First-principles data

We ran r2SCAN on orthorhombic YbCoGe2 (space group Cmcm) and found that its energy above the convex hull is 13 meV atom⁻¹, its cohesive energy per atom is 4.13 eV atom⁻¹, its D(EF) is 0.86 per eV per atom, its unrenormalised electronic heat capacity coefficient is 8.12 mJ/(mol K²), its ρ is 8.94 g/cm³ and its formation enthalpy with spin-orbit coupling is -0.516 eV atom⁻¹.
We ran r²SCAN+rVV10 on orthorhombic LaCeSe2S (space group Cmcm) and found that its energy above the convex hull is 19 meV atom⁻¹, its cohesive energy per atom is 5.75 eV atom⁻¹, its D(EF) is 0.12 per eV per atom, its unrenormalised electronic heat capacity coefficient is 1.35 mJ/(mol K²) and its ρ is 5.57 g/cm³.
When tetragonal Sc2ZrRu5B2 (space group P4/mbm) is calculated with r2SCAN, the energy above the convex hull is 71 meV atom⁻¹, the cohesive energy per atom is 6.35 eV atom⁻¹, the D(EF) is 0.65 per eV per atom, the unrenormalised electronic heat capacity coefficient is 15.4 mJ/(mol K²) and the ρ is 8.46 g/cm³.
We ran r2SCAN on CaCu8Sb4 (space group I4/m) and found that its energy above the convex hull is 76 meV atom⁻¹, its cohesive energy per atom is 3.45 eV atom⁻¹, its D(EF) is 0.29 per eV per atom, its unrenormalised electronic heat capacity coefficient is 9.0 mJ/(mol K²), its ρ is 7.35 g/cm³ and its formation enthalpy with spin-orbit coupling is -0.105 eV atom⁻¹.
We ran r2SCAN on cubic YScIrAg (space group F-43m) and found that its energy above the convex hull is 92 meV atom⁻¹, its cohesive energy per atom is 5.17 eV atom⁻¹, its D(EF) is 0.56 per eV per atom, its unrenormalised electronic heat capacity coefficient is 5.32 mJ/(mol K²), its ρ is 9.11 g/cm³ and its formation enthalpy with spin-orbit coupling is -0.624 eV atom⁻¹.
When Mo2CrFe3 (space group R-3m) is calculated with r2SCAN, the energy above the convex hull is 199 meV atom⁻¹, the cohesive energy per atom is 4.59 eV atom⁻¹, the D(EF) is 1.17 per eV per atom, the unrenormalised electronic heat capacity coefficient is 16.56 mJ/(mol K²) and the ρ is 8.85 g/cm³.
When VNi9Zn2 (space group P4/mmm) is calculated with r2SCAN, the energy above the convex hull is 6 meV atom⁻¹, the cohesive energy per atom is 4.30 eV atom⁻¹, the D(EF) is 0.55 per eV per atom, the unrenormalised electronic heat capacity coefficient is 15.6 mJ/(mol K²) and the ρ is 8.98 g/cm³.
We ran r2SCAN on orthorhombic TiZnGaAl (space group Pmmm) and found that its energy above the convex hull is 0.0 meV atom⁻¹, its cohesive energy per atom is 3.57 eV atom⁻¹, its D(EF) is 0.28 per eV per atom, its unrenormalised electronic heat capacity coefficient is 2.64 mJ/(mol K²) and its ρ is 5.85 g/cm³.
We ran r2SCAN on rhombohedral AuSc6O12 (space group R-3) and found that its energy above the convex hull is 91 meV atom⁻¹, its cohesive energy per atom is 6.22 eV atom⁻¹, its D(EF) is 0.38 per eV per atom, its unrenormalised electronic heat capacity coefficient is 17.1 mJ/(mol K²), its ρ is 5.09 g/cm³ and its formation enthalpy with spin-orbit coupling is -2.990 eV atom⁻¹.
We ran r2SCAN on orthorhombic HfZrNi (space group Fmmm) and found that its energy above the convex hull is 19 meV atom⁻¹, its cohesive energy per atom is 5.88 eV atom⁻¹, its D(EF) is 0.76 per eV per atom, its unrenormalised electronic heat capacity coefficient is 5.40 mJ/(mol K²), its ρ is 10.1 g/cm³ and its formation enthalpy with spin-orbit coupling is -0.321 eV atom⁻¹.
When MnPd12Au3 (space group P4/mmm) is calculated with r2SCAN, the energy above the convex hull is 1 meV atom⁻¹, the cohesive energy per atom is 4.06 eV atom⁻¹, the D(EF) is 0.92 per eV per atom, the unrenormalised electronic heat capacity coefficient is 34.6 mJ/(mol K²), the ρ is 12.97 g/cm³ and the formation enthalpy with spin-orbit coupling is -0.145 eV atom⁻¹.
We ran r²SCAN+rVV10 on monoclinic Au2AlTe3 (space group Cc) and found that its energy above the convex hull is 86 meV atom⁻¹, its cohesive energy per atom is 3.32 eV atom⁻¹, its D(EF) is 0.42 per eV per atom, its unrenormalised electronic heat capacity coefficient is 5.94 mJ/(mol K²), its ρ is 7.52 g/cm³ and its formation enthalpy with spin-orbit coupling is -0.164 eV atom⁻¹.